1. Sr2AlIrAsO3 (space group P4/nmm), spin-orbit: if heavy: Eliashberg theory (on r²SCAN's linear response, with PBEsol's spin-orbit correction) clean-limit coherence length (r2SCAN, with any SOC correction) 40 nm, superconducting gap variation across the Fermi surface (r2SCAN, SOC-corrected where applicable) 15 %, λep⟨(ħω)²⟩ in r²SCAN, including any correction for spin–orbit coupling 222 meV²
2. tetragonal Sc₅Sb₄S (space group I4/mmm, no. 139): Eliashberg theory (on r²SCAN's linear response, with PBEsol's spin-orbit correction) clean-limit coherence length (r2SCAN, with any SOC correction) 407 nm, λep⟨(ħω)²⟩ in r²SCAN, including any correction for spin–orbit coupling 90 meV², ω_log (r2SCAN, with any SOC correction) 7.9 meV